Simulation summary

r²SCAN run on Li2MgGeS4 (P-42m), gap: own, wavelength: 589, thickness: 500 finished: birefringence (λ = 589 nm) = 0.054, V-number = 20.5
GLLB-SC run on defect chalcopyrite HgGa2S4 (I-4) finished: calculated smallest direct gap = 2.978 eV [measured: smallest direct gap 2.84 eV]
PET-OMAD-S (machine-learned potential) run on gallium aluminum phosphide Ga2AlP3 (I-4m2, #119) finished: compression modulus = 80 GPa
PET-OMAD-S (machine-learned potential) run on intermetallic Ti4FeRe3 (Im-3m, #229) finished: transverse sound velocity v_t of the polycrystalline aggregate = 2.533 km s⁻¹, elastic Debye temperature θ_D = 349.7 K
PBEsol run on boron subphosphide (B6P) (R-3m, #166) finished: ρ_calc = 2.623 g/cm^3, mean nearest-neighbor separation = 1.762 Å, lattice parameter a = 5.971 Å, unit cell dimension c = 11.79 Å, average distance from the P site to its 3 nearest neighbors = 1.909 Å [measured: density 2.599 g/cm³ (boron carbide type, 300 K, pycnometric), a = 5.99, c = 11.84 Å (rhombohedral)]
PBEsol run on lanthanum disilicide (LaSi2) (P6/mmm, #191) finished: ρ_calc = 5.15 g/cm^3, Fermi-level density of states = 0.79 per eV per atom [measured: LaSi2 (I41/amd): density 5.1 g/cm³]
r2SCAN+rVV10 run on thallium calcium oxide Tl2CaO4 (Fd-3m, #227) finished: magnetic moment per atom = 0.00 μ_B/atom
LDA run on carborundum (SiC) (Cmmm, #65), +4.5% shear, axes [010] and [100] finished: E_strain = 1.242 meV atom⁻¹, shear stress σ_s = 0.668 GPa
PBEsol run on α-quartz SiO2 supercell with 1 extra O, 3 extra H and 1 missing Si (model 924879) finished: energy relative to the starting structure = -0.02 eV
r²SCAN run on cerium magnesium rhodium germanide Ce4MgRh6Ge6 (Im-3m, #229) (remark: the magnetic order is undecided) finished: maximum atomic magnetic moment μ_max = 0.79 Bohr magnetons, μ_0M = 0.12 T, magnitude of the spin polarization at the Fermi level = 74 %, energy advantage of parallel spin alignment over the best alternative arrangement = 1 meV per magnetic atom
HSE06 run on yttrium(III) bromide (YBr3) (P6_3/mmc, #194) finished: calculated band gap = 3.69 eV
PBE+rVV10L run on Al5InGa2Sb2As6 (Pm), +2% uniaxial strain along [010] finished: calculated band gap = 0.52 eV
PET-OMat-S (machine-learned potential) run on zinc-blende AlP (F-43m), -0.5% biaxial strain in the (001) plane finished: atomic volume = 20.8 Å^3/atom
r2SCAN+rVV10 run on manganese arsenide MnAs4 (P2_1/c, #14) finished: magnetic moment per atom = 0.00 μ_B/atom
PBEsol run on purple plague (AuAl2) (Fm-3m, #225) finished: ρ_calc = 7.701 g/cm^3, mean nearest-neighbor separation = 2.600 Å, lattice parameter a = 6.004 Å, mean separation ⟨d⟩ between aluminum and its 4 closest neighbors = 2.600 Å [measured: density 7.5 g/cm³ (C1), a = 6.01 Å (fluorite type)]
r²SCAN run on strontium chromium tungsten oxide Sr2CrWO6 (I4/mmm, #139) finished: ρ_calc = 7.00 g/cm^3, cohesive energy per atom = 6.02 eV atom⁻¹, Fermi-level density of states = 0.19 per eV per atom
r2SCAN+rVV10 run on cesium rubidium sodium hydride CsRb3NaH5 (P4/nmm, #129) finished: magnetic moment per atom = 0.00 μ_B/atom
HSE06 run on cadmium tin chloride CdSnCl4 (C2/m, #12) finished: calculated smallest direct gap = 4.157 eV
r²SCAN run on intermetallic HfV2 (I4_1/amd, #141) finished: calculated band gap = 0.00 eV [measured: HfV2 (C15 Laves (MgCu2 type), Fd-3m): band gap 0 eV (a metal, no gap)]
SevenNet-0+D3(BJ) (machine-learned potential) run on indium gallium sulfide InGaS2 (P6_3mc, #186), two-dimensional structure, 4 monolayers finished: cleavage energy E_cl = 0.29 J/m2
r²SCAN run on sodium yttrium tetrafluoride (NaYF4) (P-6, #174) finished: calculated smallest direct gap = 8.60 eV
r²SCAN run on NaGeCl3 (R3c, #161) finished: ρ_calc = 2.53 g/cm^3, cohesive energy per atom = 3.13 eV atom⁻¹
r²SCAN run on intermetallic SrPtBi (Pnma, #62) finished: logarithmic average phonon frequency ω_log in r2SCAN = 8.0 meV, defect-free London length λ_L with the r2SCAN functional = 78 nm, ξ_clean (r²SCAN) = 1122 nm, electron–phonon coupling constant times mean square phonon energy = 40 meV²
r²SCAN run on vacancy-ordered double perovskite cesium titanium(IV) chloride, -0.8% (001) biaxial strain finished: ρ_calc = 3.212 g/cm^3, mean nearest-neighbor separation = 2.637 Å, distance from chlorine to the closest atom in its first coordination shell = 2.354 Å, distance from Cl to its farthest first-shell neighbor = 2.359 Å, ε_⊥ (normal to the (001) plane) = 0.801 % [measured: unstrained Cs2TiCl6 (Fm-3m): density 3.28 g/cm³ (298 K)]